[DFT-r2SCAN] Nb2IrGa3 (P63/mmc): interband ε2 (3 eV) = 19, interband ε2 (5 eV) = 12
[DFT-r2SCAN] As8Ni11 (P41212, No. 92): interband ε2 (3 eV) = 13, interband ε2 (5 eV) = 11
[DFT-r2SCAN] Hf2Ni3Si4 (Cmce, No. 64): interband ε2 (3 eV) = 16, interband ε2 (5 eV) = 11
[DFT-r2SCAN] Au2Ga2HfSc (P-6m2, No. 187): interband ε2 (3 eV) = 14, interband ε2 (5 eV) = 10
[DFT-r2SCAN] BaCu2In5 (Immm, No. 71): interband ε2 (0.5 eV) = 57, interband ε2 (0.75 eV) = 52, interband ε2 (1 eV) = 42, interband ε2 (1.25 eV) = 45, interband ε2 (1.5 eV) = 43, interband ε2 (2 eV) = 28
[DFT-r2SCAN] inverse Heusler Fe2GeRu: interband ε2 (3 eV) = 19, interband ε2 (5 eV) = 8.7
[DFT-r2SCAN] CoLa6PdPt2 (R3, No. 146): interband ε2 (0.5 eV) = 70, interband ε2 (0.75 eV) = 47, interband ε2 (1 eV) = 38, interband ε2 (1.25 eV) = 27, interband ε2 (1.5 eV) = 23, interband ε2 (2 eV) = 17
[DFT-r2SCAN] InPd5Sc2 (Pbam, No. 55): interband ε2 (0.5 eV) = 48, interband ε2 (0.75 eV) = 24, interband ε2 (1 eV) = 25, interband ε2 (1.25 eV) = 30, interband ε2 (1.5 eV) = 28, interband ε2 (2 eV) = 28
[DFT-r2SCAN] Al3Au4La2Sc (P-4m2, No. 115): interband ε2 (0.5 eV) = 77, interband ε2 (0.75 eV) = 49, interband ε2 (1 eV) = 25, interband ε2 (1.25 eV) = 26, interband ε2 (1.5 eV) = 23, interband ε2 (2 eV) = 17
[DFT-r2SCAN] ScZr2Ir (Immm): interband ε2 (3 eV) = 13, interband ε2 (5 eV) = 12
[DFT-r2SCAN] Ca2MgPt2 (Immm, No. 71): interband ε2 (3 eV) = 9.5, interband ε2 (5 eV) = 5.2
[DFT-r2SCAN] BRuTa (Pmma, No. 51): interband ε2 (3 eV) = 24, interband ε2 (5 eV) = 13